Simulation summary

formula & symmetry & theory & remark & result \\
\hline
glassy Hf-Si-Sr-O (cation ratio Hf:Si:Sr = 52:32:16) & - & r²SCAN+rVV10 & a learned potential made the glass & mass density ρm 6.149 g cm⁻³; Young's modulus 90.581 GPa; mean number of nearest neighbours around a cation 5.502; mean bond length ⟨d⟩ 2.084 Å; ΔE_form -3.434 eV/atom \\
melt-quenched amorphous cobalt-tungsten-phosphorus (68 at.% Co, 13 at.% W and 19 at.% P) & - & r2SCAN meta-GGA & a learned potential made the glass & mass density ρm 10.122 g cm⁻³; average coordination number 11.953; mean bond length ⟨d⟩ 2.519 Å; ΔE_form -0.034 eV/atom \\
ZnHgBe2S4 & P3m1 & HSE06 hybrid DFT & - & mass per unit volume 4.678 g cm⁻³; average nearest-neighbor distance 2.203 Å; length of lattice vector a 3.678 Å; c 12.49 Å; mean distance between the sulfur site and the 4 closest atoms 2.295 Å \\
Mo5Si2 & I4/mmm & r2SCAN meta-GGA & - & mass per unit volume 8.67 g cm⁻³; energy above the convex hull of competing phases 140 meV atom⁻¹; cohesive energy 5.56 eV/atom; density of states at the Fermi level 0.39 per eV per atom \\
Nb4NaK3O8F8 & P21/m & r²SCANh & - & mass per unit volume 3.69 g cm⁻³ \\
Mo2S3Te & P3m1 & r²SCAN+rVV10 & - & mass per unit volume 5.864 g cm⁻³; average nearest-neighbor distance 2.471 Å; length of lattice vector a 3.285 Å; c 12.60 Å; mean distance between the Mo site and its first-shell neighbors 2.415 Å \\
Ti3Se5 & P-1 & r2SCAN meta-GGA & - & mass per unit volume 5.26 g cm⁻³ \\
CuRh4Ti3 & R-3m & r2SCAN meta-GGA & elastically unstable & mass per unit volume 9.08 g cm⁻³ \\
WAl6O12 & R-3 & r2SCAN meta-GGA & - & mass per unit volume 4.14 g cm⁻³; energy above the convex hull of competing phases 292 meV atom⁻¹; cohesive energy 6.16 eV/atom \\
inverse Heusler RuMn2Si & - & r2SCAN meta-GGA & - & mass per unit volume 8.14 g cm⁻³; energy above the convex hull of competing phases 52 meV atom⁻¹; cohesive energy 4.72 eV/atom; density of states at the Fermi level 0.37 per eV per atom \\
LuLaTe3 & P21/m & r²SCAN+rVV10 & - & mass per unit volume 6.95 g cm⁻³; energy above the convex hull of competing phases 14 meV atom⁻¹; cohesive energy 4.98 eV/atom \\
TlBO2 & P41 & r2SCAN meta-GGA & - & mass per unit volume 6.35 g cm⁻³; energy above the convex hull of competing phases -7 meV atom⁻¹; cohesive energy 5.46 eV/atom \\